DFT results

tetragonal Ir₂RuW (I4/mmm) was studied in PBEsol, where its volume of the unit cell (Z = 2) equals 113.5 Å³ and its volume per atom equals 14.19 Å³.
RbNa2 (Imma) was studied in r2SCAN, where its conventional cell volume (Z = 4) equals 668.5 Å³.